First-principles data

1. Ge2Te3 [P-31m]: r2SCAN+D4 ΔHf -0.03 eV atom⁻¹
2. Si₂Zr [#63], isolated V solute atom: r²SCAN (remark: it replaces Zr; with a chemical potential of -1.97 eV for the replaced atom) solution energy referenced to the solute's elemental chemical potential 0.01 eV
3. MnIr(112) (P4/mmm)/LiBr(100) (Fm3̄m) junction, fit 3: r2SCAN+rVV10 d_min (film–substrate) 2.60 Å, interface dipole 0.665 eV
4. BaSSe₂ [#113]: HSE06 cell volume per atom 28.1 A^3/atom
5. CuAu-I ordered InGaAs2 [P-4m2], Si on In's site next to a vacancy of In, an ordered alloy: HSE06 (remark: v_In can rearrange into a lower defect) binding energy Eb (Fermi level at the valence band maximum, energy released on pairing) 0.22 eV, binding energy Eb (Fermi level in the middle of the gap, energy released on pairing) 0.44 eV, binding energy Eb (Fermi level at the conduction band minimum, energy released on pairing) 0.74 eV, binding energy Eb (neutral defects, energy released on pairing) 0.85 eV
6. (110)-oriented BaClO₂Sb surface [#63], top layer Ba, then Cl, from the bulk band edges: r²SCAN surface electron affinity 0.56 eV
7. half-Heusler TiNiSn [F-43m], (111) surface, ending in Sn over Ni and, on the other side, ending in Ti over Ni: r²SCAN average surface energy 1.86 J/m^2, directionally averaged mean tensile surface stress f 0.5 N/m
8. PdCu2Zn6 [P-62m]: r²SCAN Pd 4d PDOS per atom integrated over occupied states 9.6, occupied Pd 4d band centre relative to EF -3.51 eV, Cu 3d PDOS per atom integrated over occupied states 9.8, occupied Cu 3d band centre relative to EF -3.39 eV, Zn 3d PDOS per atom integrated over occupied states 10, occupied Zn 3d band centre relative to EF -7.81 eV
9. ordered Hg₀.₂₅Cd₀.₇₅Te [#115]: r2SCAN + SOC (remark: The undoped crystal's own electrons and holes change the coefficient by 10 μV/K or more up to 10¹⁸ per cm³ at 600 K and up to 10¹⁹ at 900 K, and the second set's often at heavier doping and lower temperature too. Those values, of which some even have their sign reversed, hang on the gap, and on giving electrons and holes the same relaxation time. r2SCAN usually makes a gap too narrow. HSE06 gives these bands a gap of 0.84 eV) intrinsic a-axis conductivity per unit relaxation time (σa/τ) at T = 300 K 8.6e-05 ×10¹⁸ per Ω m s, intrinsic a-axis conductivity per unit relaxation time (σa/τ) at T = 600 K 0.027 ×10¹⁸ per Ω m s, intrinsic a-axis conductivity per unit relaxation time (σa/τ) at T = 900 K 0.22 ×10¹⁸ per Ω m s, σcc/τ at zero doping and T = 300 K 8.4e-05 ×10¹⁸ per Ω m s, σcc/τ at zero doping and T = 600 K 0.026 ×10¹⁸ per Ω m s, σcc/τ at zero doping and T = 900 K 0.21 ×10¹⁸ per Ω m s
10. ordered W₀.₅Mo₀.₅Rh [#25]: LDA D(E) averaged from about 0.2 eV below to about 0.2 eV above EF 0.760 states/eV per atom
11. HfZr2B6 [P6/mmm]: r²SCAN a-axis resistivity at 300 K 4.9 μΩ cm, c-axis resistivity at 300 K 5.9 μΩ cm
12. D019 AlNi₃: MACE-MPA-0 (machine-learned potential) cell volume per atom 11.3 A^3/atom
13. Zn2AlO2N [Cmc21], N vacancy: r2SCAN with HSE06 band edges (remark: further charges may be stable) (+3/+1) level relative to the valence band maximum 0.98 eV, (+3/+1) level's depth below the conduction band minimum 2.33 eV
14. Cs2TiIBr5 [I4mm]: r2SCAN+rVV10 calculated VBM–CBM gap 1.32 eV
15. Br₅CdCs₃ [#140], valence-band holes: HSE06 + SOC (remark: The holes are so heavy that they may hop rather than move in bands, which the calculation assumes) Seebeck coefficient at 300 K and a carrier concentration of 1e+18 cm⁻³ 731 μV K⁻¹, Seebeck coefficient at 300 K and a carrier concentration of 1e+19 cm⁻³ 532 μV K⁻¹, Seebeck coefficient at 300 K and a carrier concentration of 1e+20 cm⁻³ 336 μV K⁻¹, Seebeck coefficient at 300 K and a carrier concentration of 1e+21 cm⁻³ 139 μV K⁻¹
16. Ba₆Hf₅S₁₆ [#139]: r2SCAN+rVV10 shifted to the HSE06 gap calculated offset of the absorption onset above the band gap 0.63 eV, direct absorption onset at α = 10 μm⁻¹ 2.51 eV, direct optical absorption coefficient α at λ = 589 nm 1.3 per μm, limiting efficiency of a 0.5-micrometre-thick solar cell based on the direct absorption spectrum 14.5 %